Simulation summary

Within r²SCAN+rVV10, Ba2UTe4 (Pbam) is found to have a formation energy relative to the convex hull of 37 meV/atom, a cohesion energy of 4.54 eV/atom, a theoretical density of 6.04 g/cm^3 and a heat of formation with spin-orbit effects included of -1.613 eV/atom. Within r2SCAN, Ca3Ga3Ge3O14 (P321) is found to have a resistivity × MFP, worst axis of 293 ×10⁻¹⁶ Ω m² and a spin polarization of the current of -100 %. La6RhGe2S14 (P1) was studied in r2SCAN, where its magnetic moment equals 0.04 μB per atom. MgHg3Te4 (I-42m) was studied in r²SCAN+rVV10, where its average frequency weighted by the Mg partial VDOS equals 226 cm⁻¹, its average frequency weighted by the Hg partial VDOS equals 58 cm⁻¹ and its average frequency weighted by the Te partial VDOS equals 105 cm⁻¹. MgHfSe3 (Cmc2_1) was studied in r²SCAN+rVV10, where its in-plane electron effective mass equals 0.59 m0, its density of states effective mass for electrons equals 2.9 m0, its conduction-band effective DOS at 300 K equals 1.3e+20 per cm³, its ΔE to next CB equals 0.13 eV, its effective hole mass equals 0.76 m0 and its hole effective mass parallel to the layers equals 1.1 m0. A Fe interstitial in wurtzite gallium nitride (P6_3mc) was studied in HSE06 (remark: further charges may be stable), where its ZPL position for hole capture by a center of charge +1 equals 1.94 eV, its relaxation energy E_rel (hole capture, initial charge +1) equals 0.69 eV, its mean energy of the phonons coupled to hole capture by a centre of charge +1 equals 69 meV, its lower-bound Huang-Rhys factor for capture of a hole by the defect with charge +1 equals 9.9, its classical nonradiative hole-trapping barrier (defect charge +1 before capture) equals 0.57 eV and its vertical emission energy for radiative hole capture by the +1 state equals 1.25 eV. LaSn (101) (Cmcm) was studied in r2SCAN, where its E_surf equals 0.76 J m⁻². Within r²SCAN+U+rVV10 shifted to the HSE06 gap, FrKMnCl4 (P21/m) is found to have a real part of the refractive index for E ∥ b at 589 nm of 1.68, a principal refractive index at 589 nm (axis close to the bc-plane normal) of 1.68 and a refractive index at 589 nm at 3° to the c axis of 1.70. Within r²SCAN+U, NaVF4 (P21/c) (at 300 K) is found to have a κL ∥ a (within one 100 nm grain) of 1.4 W/m-K, a lattice thermal conductivity κL of an individual 100 nm crystallite along the b axis of 1.9 W/m-K and an intragranular κ_lat along the c axis (grain size 100 nm) of 2.1 W/m-K. Within PBEsol, the (110) surface of ScTiO (P4/nmm) (8.9 Å film) is found to have a work function Φ of 3.13 eV. Sr2TeF2 (I4/mmm) was studied in r2SCAN, where its lowest q = 0 optical phonon frequency ν_opt (minus sign if imaginary) equals 83.89 cm⁻¹, its lattice thermal conductivity at 300 K, averaged over x, y and z equals 4.315 W/m-K, its κph(300 K) perpendicular to the c axis equals 4.966 W/m-K and its lattice thermal conductivity (κxx + κyy + κzz)/3 at 300 K with one isotope per element equals 4.376 W/m-K. Within HSE06, Al2NP (Cm) is found to have a calculated direct gap Eg,dir of 0.894 eV. Within PBEsol, CuHg2InSe4 (I-42m) is found to have a lowest q = 0 optical phonon frequency ν_opt (minus sign if imaginary) of 31.81 cm⁻¹. Within r2SCAN, PtAl8 (I4/mmm) is found to have an imaginary dielectric function ε2 (interband only) at 0.5 eV of 181, an imaginary dielectric function ε2 (interband only) at 0.75 eV of 91, an imaginary dielectric function ε2 (interband only) at 1 eV of 57, an imaginary dielectric function ε2 (interband only) at 1.25 eV of 49, an imaginary dielectric function ε2 (interband only) at 1.5 eV of 43 and an imaginary dielectric function ε2 (interband only) at 2 eV of 25. Zr3Pt2RuZn3 (P-62m) was studied in PBEsol, where its B0 equals 159 GPa. Within r2SCAN, Y3ZnGa3 (C2/m) is found to have an orbital-resolved DOS at EF for Y 4d (eV⁻¹ per Y atom) of 0.68, an orbital-resolved DOS at EF for Zn 3d (eV⁻¹ per Zn atom) of 0.013, an orbital-resolved DOS at EF for Ga 4s (eV⁻¹ per Ga atom) of 0.012 and an orbital-resolved DOS at EF for Ga 4p (eV⁻¹ per Ga atom) of 0.23.